tetragonal CaNi4P2 [#136] by DFT-r2SCAN -> conventional cell volume (14 atoms) 178.1 Å³
hexagonal palladium silicide [#189] by DFT-PBEsol -> conventional cell volume (9 atoms) 124.8 Å³
triclinic WNBr3 [#2] by r2SCAN+rVV10 -> volume of the conventional unit cell (Z = 4) 552.4 Å³, volume per atom 27.62 Å³
HgBi2P2 [C2/m] by r2SCAN+rVV10 -> unit cell volume 271.4 Å³, number of atoms in the cell 10, volume per atom 27.14 Å³
tetragonal CdHgTe2 [#115] by MACE-MPA-0 (machine-learned potential) -> conventional cell volume 147.6 Å³, number of formula units Z 1
B2 FeCo by DFT-r2SCAN -> volume of the conventional unit cell (Z = 1) 22.83 Å³
hexagonal Mg2ZnO3 [#186] by DFT (LDA) -> unit cell volume (12 atoms) 137.6 Å³
monoclinic CuAuS4Cl2 [#5] by SevenNet-0+D3(BJ) (machine-learned potential) -> unit cell volume 370.8 Å³, number of atoms in the cell 16